Calculated properties

Crystal & Space group & Case & Method & Result \\
\hline
RbLiHfS$_3$ & No. 63 & at 600 kelvin & r²SCAN & lattice thermal conductivity 1.3 W/(m K); k$_L$ (no isotope scattering) 1.3 W/(m K); κ$_L$ at 100 nm grain size 1.1 W/(m K); thermal diffusivity due to phonons 0.76 mm²/s; isochoric heat capacity Cv 1.76 MJ/(m³ K); anharmonic phonon linewidth as a percentage of phonon frequency (weighted by heat capacity) 7.0 \\
CaIn$_5$S$_8$ & No. 216 & - & r2SCAN+rVV10 & real permittivity ε′ at 633 nm 5.2; imaginary part of the dielectric function at 633 nm 0.11 \\
Sr$_3$WN$_4$ & No. 31 & electrons in the conduction band & r2SCAN + SOC & Seebeck coefficient (1e+18 cm⁻³ doping, 300 K) -522 μV/K; Seebeck coefficient (1e+19 cm⁻³ doping, 300 K) -325 μV/K; Seebeck coefficient (1e+20 cm⁻³ doping, 300 K) -140 μV/K; Seebeck coefficient (1e+21 cm⁻³ doping, 300 K) -30 μV/K \\
Hf4Mn3Ru & P4/mmm & - & r²SCAN & wavelength of the dip in R(λ) 580 nm; reflectance at the dip minimum 47 % \\
NaLi$_2$PuCl$_6$ & No. 146 & - & r²SCAN & heat of formation -2.21 eV per atom \\
ScOsGe & No. 189 & (10$\bar{1}$0) surface plane, 12.0 Å thick film & HSEsol & near-Fermi-level density of states (DOS, window half-width ≈ 0.2 eV) 0.277 states/eV per atom \\
Ta$_5$Pt & No. 65 & - & r²SCAN & near-Fermi-level density of states (DOS, window half-width ≈ 0.2 eV) 0.735 states/eV per atom; arithmetic mean of the Voigt and Reuss shear moduli 73.29 GPa; Young's modulus E in the Hill approximation 198.2 GPa; Poisson's ratio (Voigt–Reuss–Hill average) 0.352; longitudinal wave speed c$_L$ in a polycrystal 4.283 km/s; polycrystalline shear wave velocity 2.046 km/s \\
Li$_2$PbThCl$_8$ & No. 2 & - & r2SCAN shifted to the HSE06 gap + SOC & n(589 nm) at 32° from the b axis 1.79; principal refractive index at 589 nm (50° from a) 1.87; n(589 nm) at 37° from c 1.88 \\